First-principles data

According to DFT-r2SCAN, Ni$_6$Sn$_2$Si (space group No. 189) has a reflectance (450 nm) of 49 %, a reflectance (550 nm) of 56 %, a reflectance (633 nm) of 60 % and a reflectance (650 nm) of 61 %. According to DFT-r2SCAN, Ir$_4$Zn$_2$GaGe (space group No. 123) has a volume of 13.6 Å³/atom. At the r2SCAN+rVV10 level, Mg$_2$CoSe$_3$ (space group No. 31) shows a largest atomic moment of 2.22 μB, a magnetisation of 0.00 T and a lead of parallel spins over the best other order of -195 meV per magnetic atom. At the r2SCAN shifted to the HSE06 gap with spin–orbit coupling level, PbIBr (space group P3m1) shows a calculated onset above band gap of 0.06 eV, an onset of direct absorption at 10 per μm of 2.95 eV, a direct absorption at 589 nm of 0.00 per μm and an efficiency of an ideal solar cell 0.5 μm thick by direct absorption of 12.8 %. According to DFT-r2SCAN, Am$_3$NbO$_6$ (space group No. 14) has an electron mass (along c) of 19 m_e and an electron mass (along b) of 23 m_e. According to PET-OMat-S (machine-learned potential), Lu$_2$N (space group No. 186) (remark: without LO-TO splitting) has a highest zone-center phonon frequency of 365 cm-1. At the strained cells' stresses (r2SCAN+rVV10) level, Mg3Sb2 (space group P-3m1) shows a longitudinal modulus, as AMSET was given it of 75 GPa. At the DFT-r2SCAN level, Y$_2$Re$_3$Ru (space group No. 194) shows a net magnetic moment of 0.00 μB/atom. At the DFT-r2SCAN level, Gd2NCl3 (space group Pbcn) shows a calculated least direct gap of 3.66 eV. According to r2SCAN+U+rVV10, RbCoScCl6 (space group C2) has a net magnetic moment of 0.33 μB/atom. At the DFT-r2SCAN level, a Sr$_3$Ta gate on amorphous hafnium oxide (remark: a learned potential made the glass) shows a work function of the parted electrode of 2.642 eV. As measured, Ba3ZnTa2O9 (P-3m1) has a density of 7.944 g/cm³ (perovskite, theoretical density from lattice constants). At the r2SCANh level, BZT (barium zinc tantalate) shows a calculated least direct gap of 5.01 eV, a density of 7.97 g/cm³ and an energy above competing phases of -47 meV/atom. At the r2SCAN+rVV10 level, Pt$_3$Rh$_4$Se$_{13}$ (space group No. 147) shows a net magnetic moment of 0.00 μB/atom. According to DFT-r2SCAN, Sc$_3$IrPd$_2$ (space group No. 65) has an interband ε2 (3 eV) of 5.5 and an interband ε2 (5 eV) of 14. At the r2SCAN+rVV10 level, MgPtTe2 (space group Immm) shows a reflectance (450 nm) of 41 %, a reflectance (550 nm) of 46 %, a reflectance (633 nm) of 46 % and a reflectance (650 nm) of 45 %. According to r2SCAN+rVV10, Rb$_3$LiU$_3$Se$_8$ (space group No. 166) has a nearest neighbours (U–Se) of 2.82 Å, a nearest neighbours (Li–Se) of 2.92 Å and a nearest neighbours (Rb–Se) of 3.38 Å. At the r2SCAN+rVV10 shifted to the HSE06 gap level, GeAsSe (space group No. 52) shows a refractive index at 589 nm (along a) of 3.43, a refractive index at 589 nm (along b) of 3.43 and a refractive index at 589 nm (along c) of 3.32. At the DFT-HSE06 level, Ba$_2$NpZrO$_6$ (space group No. 12) shows a calculated least direct gap of 3.74 eV. Experimentally, RbF (Fm-3m) has a static permittivity of 6.5 (NaCl structure, 300 K, 500 Hz to 20 MHz). According to DFT-r2SCAN, B1 rubidium fluoride has a static dielectric constant of 6.1. At the MS-B86bl level, ordered Mg$_2$Hf$_{0.5}$Zr$_{0.5}$FeRh$_4$ (space group No. 139) (remark: doubtful: it includes the strain energy of another functional's geometry) shows a formation energy of -0.59 eV/atom. According to DFT-HSE06, Ag$_5$Au (space group No. 47) has a volume of 17.7 Å³/atom. According to DFT-r2SCAN, AgAl$_4$ (space group No. 87) has a calculated band gap of 0.00 eV. According to DFT-r2SCAN, the neutral O interstitial (O$_{\mathrm{i}}$) in LaZn$_5$Ga$_7$ (space group No. 5) (26-atom cell, chemical potentials of the pure elements) has a formation energy of -2.16 eV. According to an estimate of Ce³⁺'s light (r2SCAN+U ΔSCF and a learned potential's force constants, scaled to measurement), strontium lutetium oxide (space group No. 62) has an estimated energy of Ce³⁺'s 5d-4f emission of 2.32 eV. According to DFT (LDA), Cr$_2$Ni$_2$AgAu$_3$ (space group No. 69) has a net magnetic moment of 1.02 μB/atom. According to DFT-HSE06, a C–H defect pair (C$_{\mathrm{O}}$–H$_{\mathrm{i}}$) in baddeleyite-type hafnium oxide has a binding energy (positive if they attract) (Fermi level at mid-gap) of 1.56 eV, a binding energy (positive if they attract) (Fermi level at the conduction band's bottom) of -0.19 eV and a binding energy (positive if they attract) (between neutral defects) of 4.14 eV. According to DFT-r2SCAN, K$_2$YbMoO$_4$(PO$_4$) (space group No. 73) has a volume of 15.5 Å³/atom. At the DFT-PBEsol level, FrCsAgGaCl$_6$ (space group No. 216) (in the FrCsAgInCl$_6$ lattice) (remark: doubtful) shows a mean electronic relative permittivity of 4.006 and a long-wavelength refractive index (mean over directions) of 2.002. According to WC, FeH3 (space group Pm-3m) has an elastic constant C12 of 107.2 GPa, an elastic constant C44 of 119.6 GPa, a largest spin moment on one atom of 0.589 μB, a Poisson's ratio (Hill average) of 0.243, a longitudinal speed of sound in a polycrystal of 8.650 km/s and a transverse speed of sound in a polycrystal of 5.042 km/s. At the r2SCAN with spin–orbit coupling level, holes in SrZrSiO5 (space group C2/c) shows a Seebeck coefficient at 300 K (doping 1e+18 per cm³) of 722 μV/K, a Seebeck coefficient at 300 K (doping 1e+19 per cm³) of 524 μV/K, a Seebeck coefficient at 300 K (doping 1e+20 per cm³) of 324 μV/K and a Seebeck coefficient at 300 K (doping 1e+21 per cm³) of 121 μV/K. According to DFT-r2SCAN, wurtzstannite copper zinc germanium sulfide (T = 300 K) has a lattice thermal conductivity within one 100 nm grain (a) of 3.7 W/(m K), a lattice thermal conductivity within one 100 nm grain (b) of 3.0 W/(m K) and a lattice thermal conductivity within one 100 nm grain (c) of 3.7 W/(m K). At the DFT-r2SCAN level, the (101) face of Pd$_5$ZnSe (space group No. 123) (half a layer of Pd termination above Pd and Pd) shows an outer atoms move out from slab middle (Pd) of -0.25 Å.